DFT results

r²SCAN+rVV10 run on La₃Sb₂As (Immm) finished: N_5d(EF) of La in states/(eV·La atom) = 0.059, N_4f(EF) of La in states/(eV·La atom) = 0.015, N_5s(EF) of Sb in states/(eV·Sb atom) = 0.00, N_5p(EF) of Sb in states/(eV·Sb atom) = 0.066, N_4s(EF) of As in states/(eV·As atom) = 0.00, N_4p(EF) of As in states/(eV·As atom) = 0.037
DFT (r2SCAN) run on Ba6MgAl2 (Immm) finished: N_5d(EF) of Ba in states/(eV·Ba atom) = 0.62, N_3p(EF) of Al in states/(eV·Al atom) = 0.68
DFT (r2SCAN) run on Pt₁₃Zn₃ (Amm2) finished: N_5d(EF) of Pt in states/(eV·Pt atom) = 1.03, N_3d(EF) of Zn in states/(eV·Zn atom) = 0.012
r²SCAN+rVV10 run on Rb2SbBr6 (Fm-3m) finished: N_5s(EF) of Sb in states/(eV·Sb atom) = 0.76, N_5p(EF) of Sb in states/(eV·Sb atom) = 0.012, N_4p(EF) of Br in states/(eV·Br atom) = 0.37
DFT (r2SCAN) run on RhIr₃Ge₄ (Pm) finished: N_4d(EF) of Rh in states/(eV·Rh atom) = 0.57, N_5d(EF) of Ir in states/(eV·Ir atom) = 0.57, N_4s(EF) of Ge in states/(eV·Ge atom) = 0.056, N_4p(EF) of Ge in states/(eV·Ge atom) = 0.31
DFT (r2SCAN) run on HfGaGe (Cmcm) finished: N_5d(EF) of Hf in states/(eV·Hf atom) = 0.64, N_4s(EF) of Ga in states/(eV·Ga atom) = 0.027, N_4p(EF) of Ga in states/(eV·Ga atom) = 0.26, N_4s(EF) of Ge in states/(eV·Ge atom) = 0.024, N_4p(EF) of Ge in states/(eV·Ge atom) = 0.084
DFT (r2SCAN) run on Y₂CoSi₃ (P6/mmm) finished: N_4d(EF) of Y in states/(eV·Y atom) = 0.54, N_3d(EF) of Co in states/(eV·Co atom) = 0.97, N_3p(EF) of Si in states/(eV·Si atom) = 0.19
DFT (r2SCAN) run on Ho11In6Si4 (I4/mmm) finished: N_5d(EF) of Ho in states/(eV·Ho atom) = 0.52, N_5s(EF) of In in states/(eV·In atom) = 0.024, N_5p(EF) of In in states/(eV·In atom) = 0.42, N_3p(EF) of Si in states/(eV·Si atom) = 0.14
DFT (r2SCAN) run on MgCo6Ge6 (P6/mmm) finished: N_3d(EF) of Co in states/(eV·Co atom) = 0.51, N_4s(EF) of Ge in states/(eV·Ge atom) = 0.019, N_4p(EF) of Ge in states/(eV·Ge atom) = 0.15
DFT (r2SCAN) run on MnFeP₂ (P2₁/m) finished: N_3d(EF) of Mn in states/(eV·Mn atom) = 0.47, N_3d(EF) of Fe in states/(eV·Fe atom) = 0.53, N_3p(EF) of P in states/(eV·P atom) = 0.067
DFT (r2SCAN) run on Rh2MoIn (P4/mmm) finished: N_4d(EF) of Rh in states/(eV·Rh atom) = 0.44, N_4d(EF) of Mo in states/(eV·Mo atom) = 0.91, N_5s(EF) of In in states/(eV·In atom) = 0.020, N_5p(EF) of In in states/(eV·In atom) = 0.14
DFT (r2SCAN) run on Ba₅Pb₃Cl (C2/m) finished: N_5d(EF) of Ba in states/(eV·Ba atom) = 0.079, N_6s(EF) of Pb in states/(eV·Pb atom) = 0.010, N_6p(EF) of Pb in states/(eV·Pb atom) = 0.15, N_3p(EF) of Cl in states/(eV·Cl atom) = 0.003
DFT (r2SCAN) run on Nb3Ru4Cu (I4/mmm) finished: N_4d(EF) of Nb in states/(eV·Nb atom) = 0.33, N_4d(EF) of Ru in states/(eV·Ru atom) = 0.18, N_3d(EF) of Cu in states/(eV·Cu atom) = 0.081
DFT (r2SCAN) run on MgRhAl₃ (Pnma) finished: N_4d(EF) of Rh in states/(eV·Rh atom) = 0.31, N_3p(EF) of Al in states/(eV·Al atom) = 0.32
DFT (r2SCAN) run on U₂Ti₃Si₄ (P2₁/c) finished: N_6d(EF) of U in states/(eV·U atom) = 0.46, N_5f(EF) of U in states/(eV·U atom) = 1.52, N_3d(EF) of Ti in states/(eV·Ti atom) = 0.87, N_3p(EF) of Si in states/(eV·Si atom) = 0.11
DFT (r2SCAN) run on Mn₂FeSe₄ (C2/m) finished: N_3d(EF) of Mn in states/(eV·Mn atom) = 0.19, N_3d(EF) of Fe in states/(eV·Fe atom) = 0.52, N_4p(EF) of Se in states/(eV·Se atom) = 0.27
DFT (r2SCAN) run on AgMnOS (P4/nmm) finished: N_4d(EF) of Ag in states/(eV·Ag atom) = 0.14, N_3d(EF) of Mn in states/(eV·Mn atom) = 0.33, N_2p(EF) of O in states/(eV·O atom) = 0.19, N_3p(EF) of S in states/(eV·S atom) = 0.36
DFT (r2SCAN) run on Pt₆Cu₅Au (Immm) finished: N_5d(EF) of Pt in states/(eV·Pt atom) = 0.93, N_3d(EF) of Cu in states/(eV·Cu atom) = 0.44, N_5d(EF) of Au in states/(eV·Au atom) = 0.47
DFT (r2SCAN) run on TaCoIr (P6₃/mmc) finished: N_5d(EF) of Ta in states/(eV·Ta atom) = 0.32, N_3d(EF) of Co in states/(eV·Co atom) = 0.75, N_5d(EF) of Ir in states/(eV·Ir atom) = 0.50
DFT (r2SCAN) run on RuZn3 (I4/mmm) finished: N_4d(EF) of Ru in states/(eV·Ru atom) = 0.38, N_3d(EF) of Zn in states/(eV·Zn atom) = 0.004
DFT (r2SCAN) run on CaCo₉Si₄ (I4/mcm) finished: N_3d(EF) of Ca in states/(eV·Ca atom) = 0.16, N_3d(EF) of Co in states/(eV·Co atom) = 0.41, N_3p(EF) of Si in states/(eV·Si atom) = 0.20
DFT (r2SCAN) run on MoCrPt₆ (P4/mmm) finished: N_4d(EF) of Mo in states/(eV·Mo atom) = 0.85, N_3d(EF) of Cr in states/(eV·Cr atom) = 0.87, N_5d(EF) of Pt in states/(eV·Pt atom) = 0.61
DFT (r2SCAN) run on BaMgIn2Ga2 (P-3m1) finished: N_5d(EF) of Ba in states/(eV·Ba atom) = 0.74, N_5s(EF) of In in states/(eV·In atom) = 0.086, N_5p(EF) of In in states/(eV·In atom) = 0.37, N_4s(EF) of Ga in states/(eV·Ga atom) = 0.081, N_4p(EF) of Ga in states/(eV·Ga atom) = 0.47
DFT (r2SCAN) run on Ca₃Zn₉Ge₂ (Immm) finished: N_3d(EF) of Ca in states/(eV·Ca atom) = 0.58, N_3d(EF) of Zn in states/(eV·Zn atom) = 0.009, N_4s(EF) of Ge in states/(eV·Ge atom) = 0.039, N_4p(EF) of Ge in states/(eV·Ge atom) = 0.41
r²SCAN+rVV10 run on Y₆ZnSb₂ (P6̄2m) finished: N_4d(EF) of Y in states/(eV·Y atom) = 0.50, N_3d(EF) of Zn in states/(eV·Zn atom) = 0.011, N_5s(EF) of Sb in states/(eV·Sb atom) = 0.004, N_5p(EF) of Sb in states/(eV·Sb atom) = 0.062
DFT (r2SCAN) run on CaAgGa₂Al₂ (P3̄m1) finished: N_3d(EF) of Ca in states/(eV·Ca atom) = 0.31, N_4d(EF) of Ag in states/(eV·Ag atom) = 0.052, N_4s(EF) of Ga in states/(eV·Ga atom) = 0.031, N_4p(EF) of Ga in states/(eV·Ga atom) = 0.36, N_3p(EF) of Al in states/(eV·Al atom) = 0.21
DFT (r2SCAN) run on AuGeSe (Pca21) finished: N_5d(EF) of Au in states/(eV·Au atom) = 0.27, N_4s(EF) of Ge in states/(eV·Ge atom) = 0.17, N_4p(EF) of Ge in states/(eV·Ge atom) = 0.30, N_4p(EF) of Se in states/(eV·Se atom) = 0.56
DFT (r2SCAN) run on NbPtGe (P6̄2m) finished: N_4d(EF) of Nb in states/(eV·Nb atom) = 0.69, N_5d(EF) of Pt in states/(eV·Pt atom) = 0.16, N_4s(EF) of Ge in states/(eV·Ge atom) = 0.010, N_4p(EF) of Ge in states/(eV·Ge atom) = 0.037
DFT (r2SCAN) run on Sc₂MoRh₅B₂ (P4/mbm) finished: N_3d(EF) of Sc in states/(eV·Sc atom) = 0.23, N_4d(EF) of Mo in states/(eV·Mo atom) = 1.72, N_4d(EF) of Rh in states/(eV·Rh atom) = 0.67, N_2p(EF) of B in states/(eV·B atom) = 0.19
DFT (r2SCAN) run on Zr₆Tl₂H (Fm3̄m) finished: N_4d(EF) of Zr in states/(eV·Zr atom) = 0.63, N_6s(EF) of Tl in states/(eV·Tl atom) = 0.012, N_6p(EF) of Tl in states/(eV·Tl atom) = 0.19, N_1s(EF) of H in states/(eV·H atom) = 0.003
DFT (r2SCAN) run on CaNi₂Ge (P6₃/mmc) finished: N_3d(EF) of Ca in states/(eV·Ca atom) = 0.24, N_3d(EF) of Ni in states/(eV·Ni atom) = 0.57, N_4s(EF) of Ge in states/(eV·Ge atom) = 0.023, N_4p(EF) of Ge in states/(eV·Ge atom) = 0.40
DFT (r2SCAN) run on Ag₃Bi₂SnSe₆ (C2/m) finished: N_4d(EF) of Ag in states/(eV·Ag atom) = 0.063, N_6s(EF) of Bi in states/(eV·Bi atom) = 0.024, N_6p(EF) of Bi in states/(eV·Bi atom) = 0.050, N_5s(EF) of Sn in states/(eV·Sn atom) = 0.40, N_5p(EF) of Sn in states/(eV·Sn atom) = 0.035, N_4p(EF) of Se in states/(eV·Se atom) = 0.23